Crystal  Space group  Method  Result
Al3 N5 Sr3  P-1, #2  DFT-r2SCAN  effective hole mass along a direction tilted 8° from the c axis 1.4 m_e; m_h* at 20° from [110] 4.7 m_e; m_h* at 19° from [1−10] 5.7 m_e
Dy2 Np1 S6 Tl2  C2/m, #12  r²SCAN+rVV10  effective hole mass along a direction tilted 3° from the c axis 1.8 m_e; m_h* (∥ b) 2.8 m_e; hole eff. mass (3° from bc-plane normal) 3.1 m_e
F4 Mg1 Rb1 Tl1  I4mm, #107  DFT-r2SCAN  valence-band hole effective mass within the ab plane 0.84 m_e
Bi4 La2 O9  C2, #5  DFT-r2SCAN  m_h* (∥ b) 0.88 m_e; m_h* along c 6.2 m_e
Br9 Cs3 Tb2  R-3c, #167  r²SCAN+rVV10  valence-band hole effective mass within the ab plane 1.8 m_e; m_h* along c 2.4 m_e
Li2FeGaO4  P2/m  r²SCAN+U  m_h* (∥ b) 0.70 m_e
Cl4 Cs1 Li1 Pu1  P21/m, #11  r²SCAN+rVV10  hole effective mass m_h* at 3° from [100] 26 m_e
Ho1 La2 Se6 Tl3  C2/m, #12  r²SCAN+rVV10  hole effective mass perpendicular to the ab plane 0.22 m_e; hole mass along the a-axis 0.47 m_e; m_h* (∥ b) 0.47 m_e
Br1 F1 K1  I4/mmm, #139  r²SCAN+rVV10  valence-band hole effective mass within the ab plane 1.1 m_e
Ag5CoF8  I-4  r²SCAN+U  valence-band hole effective mass within the ab plane 3.2 m_e; m_h* along c 9.0 m_e
Cs4 F10 Mn3  I4/mmm, #139  r²SCAN+U  valence-band hole effective mass within the ab plane 30 m_e
Cu1 F6 Mg1 Pd1  P42nm, #102  DFT-r2SCAN  valence-band hole effective mass within the ab plane 4.4 m_e
Ca2 N5 Nb1 W1  Cmc21, #36  DFT-r2SCAN  hole mass along the a-axis 1.2 m_e; m_h* along c 2.0 m_e; m_h* (∥ b) 3.1 m_e
As1 Bi1 Ca4 O1  I4mm, #107  DFT-r2SCAN  valence-band hole effective mass within the ab plane 0.30 m_e; m_h* along c 1.7 m_e
CaMgGe2S6  C2/c  DFT-r2SCAN  m_h* at 4° from [10−1] 0.61 m_e; effective mass of holes at 29° to the ab-plane normal 2.9 m_e; m_h* (∥ b) 4.0 m_e
Ac2 Cu1 S6 U1  C2/m, #12  DFT-r2SCAN  effective hole mass along a direction tilted 4° from the c axis 2.6 m_e; m_h* (∥ b) 3.0 m_e; hole eff. mass (4° from bc-plane normal) 11 m_e